DFT results

At the r2SCAN level, Ba2AcSbO6 (R-3, rhombohedral) shows an electron density of states mass of 0.41 m_e, an effective density of conduction states at 300 K of 6.7e+18 per cm³, a distance to the next conduction band of 0.96 eV, a hole mass of 5.3 m_e, a hole density of states mass of 16 m_e and an effective density of valence states at 300 K of 1.6e+21 per cm³.